{"formula": "monoclinic NbZrLaN3", "sg": "P21/m", "xc": "r2SCAN", "Nb–N nearest-neighbor distance [angstrom]": 2.15, "Zr–N nearest-neighbor distance [angstrom]": 2.28, "La–N nearest-neighbor distance [angstrom]": 2.49}
{"formula": "Mg2SnGeN4", "sg": "Pmn21", "xc": "SCAN+rVV10", "volume [Å3/atom]": 12.6}
{"formula": "monoclinic CrInMn2S6", "sg": "C2/c", "xc": "r²SCAN+rVV10", "ΔHf [eV per atom]": -0.88}
{"formula": "Ge2HgS2Te", "sg": "P-3m1", "case": "at 4.5 GPa", "xc": "r²SCAN+rVV10", "volume [Å3/atom]": 20.8}
{"formula": "orthorhombic Al9Co4Sc11", "sg": "Cmmm", "xc": "r2SCAN", "ρ × λ (worst axis) [×10⁻¹⁶ Ω m²]": 109}
{"formula": "orthorhombic URhKS3", "sg": "Cmcm", "xc": "HSE06", "calculated band gap [eV]": 0.00}
{"formula": "monoclinic Cr2Sc2C3", "sg": "C2/m", "xc": "r2SCAN", "largest sphere-integrated spin magnetic moment [μB]": 0.83}
{"formula": "tetragonal Lu2Ba3O5S", "sg": "P4/mmm", "xc": "r2SCAN", "E_hull [meV/atom]": 19, "cohesive energy [eV per atom]": 6.11, "mass density [g/cc]": 6.86}
{"formula": "tetragonal ZrHgLi2F8", "sg": "I-4", "xc": "r2SCAN", "m*_DOS (electrons) [mₑ]": 1.0, "electron effective density of states (Nc) at room temperature [cm^-3]": 2.7e+19, "energy difference between the first and second conduction bands [eV]": 1.82, "hole eff. mass [mₑ]": 20, "hole density-of-states effective mass [mₑ]": 30, "hole effective density of states (Nv) at room temperature [cm^-3]": 4.1e+21}
{"formula": "rhombohedral Ir2Ba3O9", "sg": "R-3c", "xc": "r2SCAN", "rate of change of the band gap with pressure [meV/GPa]": -13.2, "calculated derivative of the band gap with respect to ln V [eV]": 1.02, "calculated slope of the minimum direct gap vs. ln(V/V0) [eV]": 1.02, "logarithmic derivative of the magnetic moment with respect to volume": 0.23, "inverse volume compressibility [GPa]": 77.3}
{"formula": "tetragonal Ni6Mg2C", "sg": "P4/mmm", "xc": "r2SCAN", "PDOS(EF) of nickel 3d orbitals per eV per atom of Ni": 0.15, "PDOS(EF) of carbon 2p orbitals per eV per atom of C": 0.063}
{"formula": "monoclinic ZnSr2O3", "sg": "C2/c", "case": "(001) facet, film thickness 17.7 Å", "xc": "optB88-vdW", "surface electron affinity (EA) [eV]": 2.59}
{"formula": "monoclinic CuCa2Ge2", "sg": "C2/m", "case": "under uniaxial strain of +0.5% in the [100] direction", "xc": "PBEsol", "calculated band gap [eV]": 0.00}
{"formula": "BiScIn2O6", "sg": "R3", "xc": "r2SCAN", "remark": "signs depend on the cell's orientation", "r13^ion [pm/V]": -1.81, "r33^ion [pm/V]": 1.14, "r22^ion [pm/V]": -1.08, "r11^ion [pm/V]": 0.71, "r51^ion [pm/V]": 0.51, "r41^ion [pm/V]": 0.19}
{"formula": "cubic Rh2Sr", "sg": "Fd-3m", "xc": "r2SCAN", "volume magnetization μ0M [T]": 0.11, "spin polarisation P(EF) [%]": -35}
{"formula": "tetragonal InAgTe2", "sg": "I-42d", "case": "under biaxial strain of -1.6% in the (100) plane", "xc": "PBEsol", "wavenumber of the lowest-lying optical phonon at the Brillouin zone centre (negative if imaginary) [cm^-1]": 28.37}